Computed values

compound; symmetry; theory; result
C14H12CdN6O2S2; P21/c; r2SCAN + SOC; "valence spin splitting 0.00 meV; valence spin splitting coefficient α 0.00 eV Å; conduction spin splitting 0.00 meV; conduction spin splitting coefficient α 0.00 eV Å"
monoclinic BaBiBS₄; P2₁/m; r2SCAN + SOC; "valence spin splitting 0.00 meV; valence spin splitting coefficient α 0.00 eV Å; conduction spin splitting 0.00 meV; conduction spin splitting coefficient α 0.00 eV Å"
orthorhombic Rb₂OSeCl₄; Cmcm; r2SCAN + SOC; "valence spin splitting 0.00 meV; valence spin splitting coefficient α 0.00 eV Å; conduction spin splitting 0.00 meV; conduction spin splitting coefficient α 0.00 eV Å"
monoclinic Pb₂GeF₈; C2/m; r2SCAN + SOC; "valence spin splitting 0.00 meV; valence spin splitting coefficient α 0.00 eV Å; conduction spin splitting 0.00 meV; conduction spin splitting coefficient α 0.00 eV Å"
monoclinic MgZnGe₂O₆; C2/c; r2SCAN + SOC; "valence spin splitting 0.00 meV; valence spin splitting coefficient α 0.00 eV Å; conduction spin splitting 0.00 meV; conduction spin splitting coefficient α 0.00 eV Å"
tetragonal Cs₂NiH₄; I4/mmm; r2SCAN + SOC; "valence spin splitting 0.00 meV; valence spin splitting coefficient α 0.00 eV Å; conduction spin splitting 0.00 meV; conduction spin splitting coefficient α 0.00 eV Å"
monoclinic Na₂H₂P₂O₇·6H₂O; C2/c; r2SCAN + SOC; "valence spin splitting 0.00 meV; valence spin splitting coefficient α 0.00 eV Å; conduction spin splitting 0.00 meV; conduction spin splitting coefficient α 0.00 eV Å"
KNaAuP; P21/m; r2SCAN + SOC; "valence spin splitting 0.00 meV; valence spin splitting coefficient α 0.00 eV Å; conduction spin splitting 0.00 meV; conduction spin splitting coefficient α 0.00 eV Å"
monoclinic SrCuScS₃; P2₁/m; r2SCAN + SOC; "valence spin splitting 0.00 meV; valence spin splitting coefficient α 0.00 eV Å; conduction spin splitting 0.00 meV; conduction spin splitting coefficient α 0.00 eV Å"
monoclinic C₁₂H₁₂O₂; P2₁/c; r2SCAN + SOC; "valence spin splitting 0.00 meV; valence spin splitting coefficient α 0.00 eV Å; conduction spin splitting 0.00 meV; conduction spin splitting coefficient α 0.00 eV Å"
CsTl2Br2Cl; I4/mmm; r2SCAN + SOC; "valence spin splitting 0.00 meV; valence spin splitting coefficient α 0.00 eV Å; conduction spin splitting 0.00 meV; conduction spin splitting coefficient α 0.00 eV Å"
trigonal CsRbSn₂As₂; P3m1; r2SCAN + SOC; "valence spin splitting 68 meV; conduction spin splitting 19 meV; conduction spin splitting coefficient α 0.78 eV Å"
monoclinic Ag₂Nb₄O₁₁; Cc; r2SCAN + SOC; "valence spin splitting 8 meV; conduction spin splitting 7 meV; conduction spin splitting coefficient α 0.09 eV Å"
Ca5P4; Cmce; r2SCAN + SOC; "valence spin splitting 0.00 meV; valence spin splitting coefficient α 0.00 eV Å; conduction spin splitting 0.00 meV; conduction spin splitting coefficient α 0.00 eV Å"
hexagonal CaAl₉ZrO₁₅(BO₃); P6₃/m; r2SCAN + SOC; "valence spin splitting 0.00 meV; valence spin splitting coefficient α 0.00 eV Å; conduction spin splitting 0.00 meV; conduction spin splitting coefficient α 0.00 eV Å"
Rb2ZnPd2O6; C2/m; r2SCAN + SOC; "valence spin splitting 0.00 meV; valence spin splitting coefficient α 0.00 eV Å; conduction spin splitting 0.00 meV; conduction spin splitting coefficient α 0.00 eV Å"
tetragonal Ba₃Ti₂S₇; I4/mmm; r2SCAN + SOC; "valence spin splitting 0.00 meV; valence spin splitting coefficient α 0.00 eV Å; conduction spin splitting 0.00 meV; conduction spin splitting coefficient α 0.00 eV Å"
C16H11MnN4O3; P-1; r2SCAN + SOC; "valence spin splitting 0.00 meV; valence spin splitting coefficient α 0.00 eV Å; conduction spin splitting 0.00 meV; conduction spin splitting coefficient α 0.00 eV Å"
monoclinic UO₂Cl₂·H₂O; P2₁/m; r2SCAN + SOC; "valence spin splitting 0.00 meV; valence spin splitting coefficient α 0.00 eV Å; conduction spin splitting 0.00 meV; conduction spin splitting coefficient α 0.00 eV Å"
TlCrO4; Pnma; r2SCAN + SOC; "valence spin splitting 0.00 meV; valence spin splitting coefficient α 0.00 eV Å; conduction spin splitting 0.00 meV; conduction spin splitting coefficient α 0.00 eV Å"
rhombohedral La₆UO₁₂; R3̄; r2SCAN + SOC; "valence spin splitting 0.00 meV; valence spin splitting coefficient α 0.00 eV Å; conduction spin splitting 0.00 meV; conduction spin splitting coefficient α 0.00 eV Å"
trigonal Ca₃Al₃NbSi₂O₁₄; P321; r2SCAN + SOC; "valence spin splitting 10 meV; conduction spin splitting 0.00 meV"
tetragonal Cs₄InSbBr₁₂; P4/mmm; r2SCAN + SOC; "valence spin splitting 0.00 meV; valence spin splitting coefficient α 0.00 eV Å; conduction spin splitting 0.00 meV; conduction spin splitting coefficient α 0.00 eV Å"
monoclinic CsLiF₂; C2/c; r2SCAN + SOC; "valence spin splitting 0.00 meV; valence spin splitting coefficient α 0.00 eV Å; conduction spin splitting 0.00 meV; conduction spin splitting coefficient α 0.00 eV Å"